First-principles data

Calculations on Ti3CN2(10-12) surface [P-3m1] (slab: large) with BEEF-vdW, on RPBE's structures yield a BEEF-vdW hydrogen adsorption energy E_ads of 0.13 eV.
Calculations on Sr2RuGa [R3m] (+1.5% biaxial strain in (0001), no Poisson relaxation) with r²SCAN yield a lowest zone-center optical phonon frequency (negative if imaginary) of 70.88 cm-1.
Calculations on Zn on In's site next to a vacancy of In in bixbyite In2O3 [Ia-3] with HSE (remark: Zn_In–v_In(-4) may not be converged) yield a magnetic moment (q = -4) of 0 μB.
With r²SCAN+rVV10, we obtain for α-mercury diiodide [P4_2/nmc] a bulk modulus B of 15 GPa. In experiments on HgI2 (P42/nmc), the bulk modulus is 14.83 GPa (tetragonal, 293 K, isothermal, Hill average from single-crystal constants, ultrasonic pulse).
Calculations on K3TlCo2F9 [P-3m1] with r²SCAN+U shifted to the HSE06 gap yield a computed absorption onset energy minus bandgap of 0.34 eV, a direct absorption edge (α = 10 μm⁻¹) of 2.95 eV, an α_direct at λ = 589 nm of 0.54 per μm and a limiting efficiency of a 0.5-micrometre-thick solar cell based on the direct absorption spectrum of 17.1 %.
With r²SCAN, we obtain for La6Ag5Al [Cmmm] a volume-normalised absorption cross-section of a small spherical particle in water over 400–700 nm of 25 μm²/μm³ and a volume-normalised absorption cross-section of a small spherical particle in water over 700–1350 nm of 6.3 μm²/μm³.
Calculations on TiTa2Mo3 [P4/mmm] with EAM (force field) yield a single-crystal elastic constant C44 of 99.53 GPa, a Poisson's ratio (Hill) of 0.316, a polycrystalline longitudinal sound velocity of 5.242 km/s, a polycrystalline shear wave velocity of 2.721 km/s and an elastic Debye temperature θD of 355.5 K.
Calculations on Ca2Ta2VO8 [C2/c] with r²SCAN yield an average spin moment per V atom including induced moments of 2.93 μB.